RuCaAs [P4/nmm] by HSE06+D3(BJ) => unit cell volume (Z = 2) 111.8 Å³, volume per atom 18.64 Å³
brezinaite (Cr3S4) [C2/m] by GGA-PBE (remark: not the ground state) => cell volume 236.2 Å³, number of formula units Z 2, volume per atom 16.87 Å³
Sn2CdPbS4 [C2/m] by LDA => unit cell volume (Z = 2) 363.1 Å³
ordered Mg0.4Cd0.6S0.6Se0.4 [R3m] by HSE => volume of the conventional unit cell (hexagonal axes, 30 atoms) 772.2 Å³
AgCsO [I4/mmm] by r²SCAN => unit-cell volume 651.8 Å³, number of atoms in the cell 24
Pd6AuAl2 [Fmmm] by MACE-MPA-0 (machine-learned potential) => volume of the conventional unit cell 551.8 Å³, number of formula units Z 4
Al2In4N3As3 [Pmm2] by PET-OMAD-S (machine-learned potential) => unit cell volume (12 atoms) 229.5 Å³
YAgGe [P63/mmc] by PET-MAD-S 1.6 (machine-learned potential) => cell volume 128.1 Å³, number of atoms in the cell 6, volume per atom 21.35 Å³
Sn2Cu [P-3m1] by GGA-PBEsol => unit cell volume 64.06 Å³, number of formula units Z 1
Ga2Y4Ge5 [P2/m] by r²SCAN => conventional cell volume 233.5 Å³, number of atoms in the cell 11
Ca6La6O27B8 [P-62m] by r²SCAN => unit cell volume 581.9 Å³, number of atoms in the cell 47
BiTi7 [I4/mmm] by MACE-MPA-0 (machine-learned potential) => unit cell volume 287.6 Å³, number of formula units Z 2
Zn3Pt2Sc [Cmmm] by r²SCAN => unit-cell volume (12 atoms) 193.4 Å³, volume per atom 16.11 Å³
NbVO5 [Cm] by WC => cell volume V 182.1 Å³, number of atoms in the cell 14
Al7Tl [R-3m] by PET-MAD-S 1.6 (machine-learned potential) => unit cell volume (hexagonal axes, Z = 3) 430.8 Å³
NiFeB2 [Pmn21] by PET-MAD-S 1.6 (machine-learned potential) => unit cell volume 61.74 Å³, number of formula units Z 2
LiGeSb [P63mc] by MACE-MPA-0 (machine-learned potential) => volume of the conventional unit cell (6 atoms) 145.8 Å³
HfMgO3 [R3c] by r²SCAN => unit cell volume (hexagonal axes) 339.3 Å³, number of atoms in the cell 30, volume per atom 11.31 Å³
Co2CeB2C [I4/mmm] by MACE-MPA-0 (machine-learned potential) => volume of the conventional unit cell (12 atoms) 130.0 Å³, volume per atom 10.83 Å³
GaIn3P2Sb2 [Cm] by OFR2 => conventional cell volume 450.7 Å³, number of formula units Z 2, volume per atom 28.17 Å³
InAlPtBa [Cm] by r²SCAN => cell volume V 214.8 Å³, number of atoms in the cell 8
InAl2Sb3 [Cc] by r2SCAN+rVV10 => cell volume (Z = 4) 739.7 Å³
In5PAs2Sb2 [Imm2] by r2SCANh => unit cell volume 602.8 Å³, number of atoms in the cell 20
Sn3GeO8 [P3m1] by rigid-ion Morse (force field) => cell volume V 320.7 Å³, number of formula units Z 1, volume per atom 26.73 Å³
Pt4ZrMg3 [Im-3m] by r²SCAN => unit cell volume (16 atoms) 263.9 Å³, volume per atom 16.49 Å³
YAg4Al [F-43m] by r²SCAN => volume of the unit cell 465.4 Å³, number of formula units Z 4, volume per atom 19.39 Å³
Cs2PbGeO4 [Pmmn] by r²SCAN => cell volume (Z = 2) 342.9 Å³
MoV2TiSe6 [R3] by GGA-PBEsol (remark: doubtful) => volume of the unit cell (hexagonal axes, 30 atoms) 563.8 Å³
stannite-type ZnCu2GeS4 by r2SCANh => cell volume V (16 atoms) 296.3 Å³
Bi2Au2CaBa3 [P42/mcm] by r2SCAN+rVV10 => unit-cell volume 530.1 Å³, number of formula units Z 2
Cs2AuInI6 [P4/mmm] by PET-OMat-S (machine-learned potential) => unit cell volume 431.6 Å³, number of formula units Z 1
SiS2 [I4/mcm] by PET-OMat-S+D3(BJ) (machine-learned potential) => cell volume V 308.2 Å³, number of atoms in the cell 12